Calculated properties

At the r2SCAN+U level, tavorite LiFe(SO4)F (P-1) (at 300 K) shows a CV/V of 2.52 MJ/(m³ K) and a heat-capacity-weighted mean anharmonic linewidth relative to frequency (%) of 5.0.
At the DFT-r2SCAN level, Cs3B6H12Se4Br (P63mc) (T = 300 K) shows a CV/V of 1.32 MJ/(m³ K).
At the r2SCAN+U level, Mo2Si4O23P4 (P-1) (T = 300 K) shows a CV/V of 1.86 MJ/(m³ K).
According to DFT-r2SCAN, nickel hexacyanoplatinate (NiPt(CN)6) (Fm-3m) (T = 300 K) has a CV/V of 1.43 MJ/(m³ K).
At the r2SCAN+U level, CuMoF6 (P-1) (at 300 K) shows a CV/V of 2.69 MJ/(m³ K).